Computed values

Al₂SiTe (I-42d), Te-site F (F_Te) by DFT-HSE06 → transition level ε(+1/-1) measured from the VBM 1.10 eV, transition level ε(+1/-1) measured down from the CBM 0.49 eV
hexagonal boron nitride, pair made of a B vacancy and a N antisite on the B site (V_B–N_B) by PBE0 → transition level ε(+1/0) measured from the VBM 2.24 eV, acceptor ionization energy (0/-1) 3.70 eV, transition level ε(-1/-2) measured from the VBM 4.29 eV
Ba(N3)2 (P21/m), interstitial H by r²SCAN with HSE06 band edges → transition level ε(+1/0) measured from the VBM 2.14 eV, donor ionization energy (+1/0) 2.95 eV, acceptor ionization energy (0/-1) 3.38 eV, transition level ε(0/-1) measured down from the CBM 1.71 eV
magnesia (Fm-3m), pair made of Mg-site Ga and Mg-site B (Ga_Mg–B_Mg) by DFT-r2SCAN (remark: B_Mg–Ga_Mg(-2) has rearranged away from the named sites) → transition level ε(0/-2) measured from the VBM 5.01 eV
zinc-blende Ge₀.₅Si₀.₅ (F-43m), Ge-site La (La_Ge) by r²SCAN with HSE06 band edges → acceptor ionization energy (0/-1) 0.58 eV, transition level ε(0/-1) measured down from the CBM 0.51 eV
2H-tungsten disulphide, S-site N (N_S) by DFT-r2SCAN → acceptor ionization energy (0/-1) 0.11 eV
CuP2Se (Pbca), Cl on Se's site by DD-RSH-CAM (remark: further charges may be stable) → acceptor ionization energy (0/-1) 0.68 eV, transition level ε(0/-1) measured down from the CBM 0.83 eV
CdZnO2 (Pna21), Cd vacancy by r²SCAN with HSE06 band edges → transition level ε(-1/-2) measured from the VBM 1.06 eV, transition level ε(-1/-2) measured down from the CBM 0.54 eV
low quartz (silicon dioxide), pair made of a F interstitial defect and Si-site Mg (Fᵢ–Mg_Si) by PBE0 (remark: Mg_Si–F_i(-3) may not be converged; Mg_Si–F_i can rearrange into a lower defect) → transition level ε(-2/-3) measured from the VBM 5.01 eV
monoclinic zirconium oxide (P2₁/c), pair made of Zr-site Ca and Zr-site Ca (Ca_Zr–Ca_Zr) by DFT-r2SCAN (remark: the host may rearrange around Ca_Zr–Ca_Zr(-1); the host may rearrange around Ca_Zr–Ca_Zr(-2)) → transition level ε(-1/-2) measured from the VBM 0.47 eV
ordered GaAs₀.₂₅P₀.₇₅ (P-43m), Ga vacancy (V_Ga) by DFT-HSE06 → transition level ε(+3/+1) measured from the VBM 0.34 eV, transition level ε(+3/+1) measured down from the CBM 1.60 eV, transition level ε(+1/-2) measured from the VBM 0.93 eV, transition level ε(+1/-2) measured down from the CBM 1.02 eV, transition level ε(-2/-3) measured from the VBM 1.09 eV, transition level ε(-2/-3) measured down from the CBM 0.85 eV
InIrZrMg (F-43m), Ir vacancy (V_Ir) by r²SCAN with HSE06 band edges → transition level ε(+1/0) measured from the VBM 0.80 eV, donor ionization energy (+1/0) 0.31 eV, acceptor ionization energy (0/-1) 0.93 eV, transition level ε(0/-1) measured down from the CBM 0.18 eV
strontium yttrium oxide (Fd-3m), O-site N (N_O) by DFT-HSE06 → transition level ε(+2/+1) measured from the VBM 1.30 eV, transition level ε(+2/+1) measured down from the CBM 3.97 eV, transition level ε(+1/0) measured from the VBM 1.40 eV, donor ionization energy (+1/0) 3.87 eV, acceptor ionization energy (0/-1) 2.28 eV, transition level ε(0/-1) measured down from the CBM 3.00 eV
yttrium(III) carbonate (I2₁3), O vacancy (V_O) by DFT-HSE06 → transition level ε(+2/+1) measured from the VBM 2.96 eV, transition level ε(+2/+1) measured down from the CBM 4.77 eV, transition level ε(+1/0) measured from the VBM 3.28 eV, donor ionization energy (+1/0) 4.45 eV, acceptor ionization energy (0/-1) 6.63 eV, transition level ε(0/-1) measured down from the CBM 1.10 eV
pretulite (scandium orthophosphate), O-site C (C_O) by DD-RSH-CAM (remark: further charges may be stable) → transition level ε(+4/+2) measured from the VBM 3.12 eV, transition level ε(+4/+2) measured down from the CBM 5.75 eV, transition level ε(+2/+1) measured from the VBM 3.32 eV, transition level ε(+2/+1) measured down from the CBM 5.56 eV, transition level ε(+1/0) measured from the VBM 3.78 eV, donor ionization energy (+1/0) 5.09 eV
Zr2ON2 (P1), C on N's site, site 1a at 0.98 1.0 0.74 by r²SCAN with HSE06 band edges → transition level ε(+3/+2) measured from the VBM 1.12 eV, transition level ε(+3/+2) measured down from the CBM 1.53 eV
CdAlSbS (R3m), Mg on Al's site by r²SCAN+rVV10 with HSE06 band edges → acceptor ionization energy (0/-1) 0.06 eV, transition level ε(0/-1) measured down from the CBM 0.99 eV
Be₂CdSe₃ (Fdd2), Cd self-interstitial (Cdᵢ) by r²SCAN with HSE06 band edges → transition level ε(+2/+1) measured from the VBM 1.73 eV, transition level ε(+2/+1) measured down from the CBM 1.61 eV, transition level ε(+1/0) measured from the VBM 2.14 eV, donor ionization energy (+1/0) 1.20 eV, acceptor ionization energy (0/-1) 2.95 eV, transition level ε(0/-1) measured down from the CBM 0.39 eV
alpha-pentalithium aluminate, O-site F (F_O), 8c site (0.23, 0.24, 0.75) by r²SCAN with HSE06 band edges → transition level ε(+1/0) measured from the VBM 5.64 eV, donor ionization energy (+1/0) 0.98 eV, acceptor ionization energy (0/-1) 5.69 eV, transition level ε(0/-1) measured down from the CBM 0.94 eV
yttrium oxytelluride (I4/mmm), O vacancy (V_O) by DD-RSH-CAM (remark: further charges may be stable) → transition level ε(+2/+1) measured from the VBM 0.64 eV, transition level ε(+2/+1) measured down from the CBM 1.29 eV, transition level ε(+1/0) measured from the VBM 1.53 eV, donor ionization energy (+1/0) 0.40 eV
ordered MgBr₀.₅Cl₁.₅ (R-3m), Mg-site Ni (Ni_Mg), 9e Wyckoff site, (x, y, z) = (0.5, 0, 0) by DFT-HSE06 → transition level ε(+1/0) measured from the VBM 0.28 eV, donor ionization energy (+1/0) 6.24 eV, acceptor ionization energy (0/-1) 4.49 eV, transition level ε(0/-1) measured down from the CBM 2.03 eV
wurtzite aluminum nitride (P6₃mc), pair made of Al-site Li and N-site C (Li_Al–C_N) by DFT-r2SCAN (remark: C_N–Li_Al(+3) can rearrange into a lower defect; C_N–Li_Al(+2) has rearranged away from the named sites; C_N–Li_Al can rearrange into a lower defect) → transition level ε(+3/+2) measured from the VBM 0.64 eV
GaAl2N3 (Cm), C on N's site, site 2a at 0.85 0 0.82 by r²SCAN with HSE06 band edges → acceptor ionization energy (0/-1) 1.64 eV, transition level ε(0/-1) measured down from the CBM 3.05 eV
amorphous Y2O3, Ta on Y's site, mean over sites by DFT-HSE06 (remark: this method failed its lab check; a learned potential made the glass) → transition level ε(+2/+1) measured from the VBM 4.28 eV, transition level ε(+2/+1) measured down from the CBM 0.90 eV, transition level ε(+1/0) measured from the VBM 4.22 eV, donor ionization energy (+1/0) 0.96 eV, acceptor ionization energy (0/-1) 4.59 eV
cadmium selenide (P6₃mc), Se self-interstitial (Seᵢ) by r²SCAN+rVV10 with HSE06 band edges → transition level ε(+2/+1) measured from the VBM 0.22 eV, transition level ε(+2/+1) measured down from the CBM 1.34 eV, transition level ε(+1/0) measured from the VBM 0.35 eV, donor ionization energy (+1/0) 1.20 eV
X2 phase yttrium monosilicate, Y self-interstitial (Yᵢ) by DFT-HSE06 (remark: further charges may be stable) → transition level ε(+3/+2) measured from the VBM 5.12 eV, transition level ε(+3/+2) measured down from the CBM 1.38 eV, transition level ε(+2/+1) measured from the VBM 5.22 eV, transition level ε(+2/+1) measured down from the CBM 1.28 eV
theta-Al2O3 (C2/m), vacancy of O next to interstitial H by PBE0 (remark: the atom fills the vacancy) → transition level ε(+3/+1) measured from the VBM 2.30 eV, transition level ε(+1/-1) measured from the VBM 5.80 eV
V₂Bi₄O₁₁ (P-1), vanadium-site Ni (Ni_V) by r²SCAN with HSE06 band edges → transition level ε(+2/0) measured from the VBM 0.85 eV, transition level ε(+2/0) measured down from the CBM 2.45 eV, transition level ε(0/-2) measured from the VBM 1.31 eV, transition level ε(0/-2) measured down from the CBM 1.99 eV
cuprite dicopper oxide, H interstitial defect (Hᵢ) by DFT-r2SCAN → transition level ε(+1/0) measured from the VBM 0.11 eV
sulvanite Cu3VS4 (P-43m), S vacancy by DD-RSH-CAM (remark: further charges may be stable) → transition level ε(+1/0) measured from the VBM 1.00 eV, donor ionization energy (+1/0) 1.66 eV
Be₃ZnRbF₉ (P-6c2), F-site O (O_F), Wyck. 6k, x/a = 0.42, y/b = 0.28, z/c = 0.25 by DFT-HSE06 → transition level ε(+1/0) measured from the VBM 0.98 eV, donor ionization energy (+1/0) 7.82 eV, acceptor ionization energy (0/-1) 4.44 eV, transition level ε(0/-1) measured down from the CBM 4.36 eV
molybdenum sulfide selenide (P-3m1), H interstitial defect (Hᵢ) by DD-RSH-CAM → transition level ε(+1/0) measured from the VBM 1.03 eV, donor ionization energy (+1/0) 0.21 eV